Simulation summary

HSE06 run on LiHgOCl in Pmma finished: theoretical band gap = 3.15 eV
AM05 run on MgSe2 in R-3m, +1.2% biaxial strain in the (0001) plane finished: theoretical band gap = 0.00 eV
revPBE run on Ir2S3 in Pbcn finished: theoretical band gap = 0.74 eV
r2SCAN run on Ca2Pd2GaAl in Ibam finished: theoretical band gap = 0.00 eV
r2SCAN run on Ti6MnSb2 in P-62m finished: theoretical band gap = 0.00 eV
HSE06 run on LiGaSiF6 in P312 finished: theoretical band gap = 5.87 eV
r2SCAN run on Sr2Pt3Si in Pmm2 finished: theoretical band gap = 0.00 eV
HISS+SOC run on Ta5Sb in P2/m finished: theoretical band gap = 0.00 eV
rMGGAC run on NbW3S3Se5 in P3m1, at 1 GPa finished: theoretical band gap = 0.00 eV
HSE06 run on Zr3Ga in Pm-3n finished: theoretical band gap = 0.00 eV
r2SCAN run on AlHf4N3 in P63/mmc finished: theoretical band gap = 0.00 eV
HSE06 run on Tl2CdBr3F in Immm finished: theoretical band gap = 3.27 eV
PBE0 run on BaSc4O7 in Pmmn finished: theoretical band gap = 6.29 eV
r2SCAN run on CaSn5 in P-3m1 finished: theoretical band gap = 0.00 eV
HSE06 run on FrMnBr3 in P63/mmc finished: theoretical band gap = 4.72 eV
r2SCAN+rVV10 run on CuCd2GaSe2S2 in Cm finished: theoretical band gap = 0.25 eV
HSE06 run on MgBeF4 in I41/a finished: theoretical band gap = 9.98 eV
r2SCAN+rVV10 run on C22H24O16Pr2 in P-1 (remark: 4f levels left out) finished: theoretical band gap = 3.76 eV
HSE06 run on K2Ag2HfS4 in C222 finished: theoretical band gap = 2.81 eV
HSE06 run on MgAl2O4 in Pnma finished: theoretical band gap = 5.87 eV
r2SCAN+U run on CaMo3O(PO4)3 in P21/m finished: theoretical band gap = 1.94 eV
GLLB-SC run on Hf2N2Se in Immm, on the lattice of Hf2N2S finished: theoretical band gap = 3.44 eV
r2SCAN+U+rVV10 run on RbTiBr3 in P-1 finished: theoretical band gap = 2.16 eV
HSE06 run on Tl4O3 in P21/m finished: theoretical band gap = 1.27 eV